tetragonal Sc3Co2Ag in P4/mmm, #123 | r²SCAN | mean Bader basin volume (Sc) 11.3 Å³ | mean Bader basin volume (Co) 21.4 Å³ | mean Bader basin volume (Ag) 25.7 Å³
cubic Ta2Ru6C in Fm-3m, #225 | r²SCAN | mean Bader basin volume (Ta) 12.7 Å³ | mean Bader basin volume (Ru) 15.0 Å³ | mean Bader basin volume (C) 6.7 Å³
tetragonal Y3MgCu2 in P4/mmm, #123 | r²SCAN | mean Bader basin volume (Y) 18.9 Å³ | mean Bader basin volume (Mg) 29.1 Å³ | mean Bader basin volume (Cu) 26.6 Å³
triclinic Mg2Pd3Zn6 in P-1, #2 | r²SCAN | mean Bader basin volume (Mg) 5.7 Å³ | mean Bader basin volume (Pd) 20.7 Å³ | mean Bader basin volume (Zn) 14.8 Å³
monoclinic C11H8N2 in Cc, #9 | r²SCAN+rVV10 | mean Bader basin volume (C) 10.2 Å³ | mean Bader basin volume (H) 6.4 Å³ | mean Bader basin volume (N) 15.5 Å³
G-phase Sc6Ni16Ge7 | r²SCAN | mean Bader basin volume (Sc) 11.3 Å³ | mean Bader basin volume (Ni) 13.4 Å³ | mean Bader basin volume (Ge) 14.7 Å³
monoclinic Sr4RhPt in C2/c, #15 | r²SCAN | mean Bader basin volume (Sr) 25.8 Å³ | mean Bader basin volume (Rh) 40.2 Å³ | mean Bader basin volume (Pt) 51.0 Å³
orthorhombic Rh5In6 in Immm, #71 | r²SCAN | mean Bader basin volume (Rh) 18.7 Å³ | mean Bader basin volume (In) 16.7 Å³
Ce2PdCuSb4 in P-4m2 | r²SCAN+rVV10 | mean Bader basin volume (Ce) 21.2 Å³ | mean Bader basin volume (Pd) 19.6 Å³ | mean Bader basin volume (Cu) 14.6 Å³ | mean Bader basin volume (Sb) 28.9 Å³
Rb2CuAlP2 in Ibam | r²SCAN+rVV10 | mean Bader basin volume (Rb) 27.1 Å³ | mean Bader basin volume (Cu) 14.4 Å³ | mean Bader basin volume (Al) 6.1 Å³ | mean Bader basin volume (P) 31.8 Å³
orthorhombic Sc11Pd4Zn9 in Cmmm, #65 | r²SCAN | mean Bader basin volume (Sc) 11.9 Å³ | mean Bader basin volume (Pd) 24.6 Å³ | mean Bader basin volume (Zn) 23.2 Å³
triclinic ScHfV2O6 in P1, #1 | r²SCAN+U | mean Bader basin volume (Sc) 8.5 Å³ | mean Bader basin volume (Hf) 10.2 Å³ | mean Bader basin volume (V) 8.9 Å³ | mean Bader basin volume (O) 12.7 Å³
hexagonal LaCuAl in P-62m, #189 | r²SCAN | mean Bader basin volume (La) 23.0 Å³ | mean Bader basin volume (Cu) 22.0 Å³ | mean Bader basin volume (Al) 19.1 Å³
hexagonal BaCu2In3 in P6/mmm, #191 | r²SCAN | mean Bader basin volume (Ba) 27.5 Å³ | mean Bader basin volume (Cu) 18.0 Å³ | mean Bader basin volume (In) 25.1 Å³
triclinic Rb2KHgF6 in P-1, #2 | r²SCAN | mean Bader basin volume (Rb) 27.3 Å³ | mean Bader basin volume (K) 18.6 Å³ | mean Bader basin volume (Hg) 15.8 Å³ | mean Bader basin volume (F) 17.2 Å³
C7H12Cl3NO4S in P-1 | r²SCAN+rVV10 | mean Bader basin volume (C) 7.1 Å³ | mean Bader basin volume (H) 5.1 Å³ | mean Bader basin volume (O) 17.0 Å³ | mean Bader basin volume (N) 13.5 Å³ | mean Bader basin volume (S) 26.8 Å³ | mean Bader basin volume (Cl) 28.7 Å³
rhombohedral CsTl2AlF6 in R-3m, #166 | r²SCAN | mean Bader basin volume (Cs) 36.6 Å³ | mean Bader basin volume (Tl) 29.5 Å³ | mean Bader basin volume (Al) 3.0 Å³ | mean Bader basin volume (F) 14.6 Å³
monoclinic C13H7Cl2F4Hg2NO2 in P2_1, #4 | r²SCAN+rVV10 | mean Bader basin volume (N) 7.2 Å³ | mean Bader basin volume (H) 6.1 Å³ | mean Bader basin volume (Hg) 24.8 Å³ | mean Bader basin volume (C) 9.4 Å³ | mean Bader basin volume (O) 15.3 Å³ | mean Bader basin volume (Cl) 29.3 Å³
tetragonal Sr2PdPt3Sn4 in P-4m2, #115 | r²SCAN | mean Bader basin volume (Sr) 19.3 Å³ | mean Bader basin volume (Pd) 22.7 Å³ | mean Bader basin volume (Pt) 27.9 Å³ | mean Bader basin volume (Sn) 21.7 Å³
triclinic C14H16N4S2Si in P-1, #2 | r²SCAN+rVV10 | mean Bader basin volume (N) 12.2 Å³ | mean Bader basin volume (H) 6.8 Å³ | mean Bader basin volume (Si) 4.2 Å³ | mean Bader basin volume (C) 10.5 Å³ | mean Bader basin volume (S) 32.2 Å³
ZrTiInN in P-3m1 | r²SCAN | mean Bader basin volume (Zr) 14.7 Å³ | mean Bader basin volume (Ti) 10.6 Å³ | mean Bader basin volume (In) 26.2 Å³ | mean Bader basin volume (N) 12.3 Å³
Rb2NbI5Br in I4mm | r²SCAN+rVV10 | mean Bader basin volume (Rb) 30.8 Å³ | mean Bader basin volume (Nb) 14.8 Å³ | mean Bader basin volume (I) 48.0 Å³ | mean Bader basin volume (Br) 38.7 Å³
tetragonal Ca5Ni3 in I4/mcm, #140 | r²SCAN | mean Bader basin volume (Ca) 17.0 Å³ | mean Bader basin volume (Ni) 37.5 Å³
triclinic Bi4Nb2O11 in P-1, #2 | r²SCAN | mean Bader basin volume (Bi) 18.9 Å³ | mean Bader basin volume (Nb) 9.2 Å³ | mean Bader basin volume (O) 14.0 Å³